{"formula": "Rh(100) (Fm-3m)/MgCN2(01-12) (R-3m) interface", "xc": "r2SCAN+rVV10 with HSE06 band edges", "remark": "this method failed a lab check: a barrier's change between two metals on one substrate", "n-type Schottky barrier [eV]": 2.55, "p-type Schottky barrier [eV]": 2.48}
{"formula": "film of Rh2Sb on α-Ga2O3(0001)", "xc": "r2SCAN with HSE06 band edges", "remark": "this method failed its lab check", "n-type Schottky barrier [eV]": 2.02, "p-type Schottky barrier [eV]": 2.60}
{"formula": "Nb3In on diamond(110)", "xc": "r2SCAN with HSE06 band edges", "remark": "this method failed its lab check", "n-type Schottky barrier [eV]": 4.38, "p-type Schottky barrier [eV]": 0.91}
{"formula": "a-Ti0.6B0.4O1.31N0.33/GaN heterojunction", "xc": "r2SCAN with hybrid band edges", "remark": "a learned potential made the glass; this method failed a lab check: barrier for electrons", "electron injection barrier [eV]": 0.915}
{"formula": "Cr2AlC(0001) (P63/mmc)/LuTaO4(010) (P2/c) interface", "xc": "r2SCAN+rVV10 with HSE06 band edges", "remark": "this method failed a lab check: a barrier's change between two metals on one substrate", "n-type Schottky barrier [eV]": 1.25, "p-type Schottky barrier [eV]": 4.46}
{"formula": "LaH2(111) (Fm-3m)/AlGaN2(010) (Pmc21) [wurtzite (10-10)] interface", "xc": "r2SCAN+rVV10 with HSE06 band edges", "remark": "this method failed a lab check: a barrier's change between two metals on one substrate", "n-type Schottky barrier [eV]": 1.73, "p-type Schottky barrier [eV]": 2.66}
{"formula": "film of Ti4P3 on 4H-SiC(0001)", "xc": "r2SCAN with HSE06 band edges", "remark": "this method failed its lab check", "n-type Schottky barrier [eV]": 0.95, "p-type Schottky barrier [eV]": 2.18}
{"formula": "rock salt-structured MgO(110)–Pb(111) interface", "xc": "r2SCAN+rVV10 with HSE06 band edges", "n-type Schottky barrier [eV]": 2.99}
{"formula": "film of Gd on Si(111)", "xc": "r2SCAN with HSE06 band edges", "remark": "4f levels left out", "n-type Schottky barrier [eV]": 0.300, "p-type Schottky barrier [eV]": 0.819, "lab value": "Gd on Si: Schottky barrier for electrons = 0.37 eV (n-type; contact is a silicide of the listed metal)"}
{"formula": "Pm-3m LaZn(100) on Cm B4C(010)", "xc": "r2SCAN+rVV10 with HSE06 band edges", "remark": "this method failed a lab check: a barrier's change between two metals on one substrate", "n-type Schottky barrier [eV]": 1.93, "p-type Schottky barrier [eV]": 1.85}
{"formula": "film of Nb5Si3 on Si(001), with segregated Ba", "xc": "r2SCAN with HSE06 band edges", "remark": "this method failed its lab check", "n-type Schottky barrier [eV]": 0.36, "p-type Schottky barrier [eV]": 0.76}
{"formula": "Ag(110) (Fm-3m)/CaSnO3(100) (Pnma) interface, coincidence cell 3", "xc": "r2SCAN+rVV10 with HSE06 band edges", "remark": "this method failed a lab check: a barrier's change between two metals on one substrate", "n-type Schottky barrier [eV]": 0.826, "p-type Schottky barrier [eV]": 3.38}
{"formula": "MoSi2(110)/1L phosphorene junction", "xc": "r2SCAN+rVV10 with HSE06 band edges", "remark": "this method failed a lab check: a barrier's change between two contacts, against spectra", "n-type Schottky barrier [eV]": 0.524, "p-type Schottky barrier [eV]": 0.994}
{"formula": "PtGe on ZnTe(001)", "xc": "r2SCAN with HSE06 band edges", "remark": "this method failed a lab check: a barrier's change between two contacts on one III–V crystal; this method failed a lab check: a barrier's change between two nitrides or other such compounds on Si or Ge", "n-type Schottky barrier [eV]": 1.20, "p-type Schottky barrier [eV]": 0.76}